Calculated properties

CuPd2Sc3 (P-3m1) | r2SCAN | reflectance at 450 nm: 24 % | reflectance at 550 nm: 39 % | reflectance at 633 nm: 57 % | reflectance at 650 nm: 60 %
ordered crystalline indium gallium zinc oxide (P2/m), Be diffusing interstitially, +2 charge state | HSE06 | E_m along [0 1 0]: 1.09 eV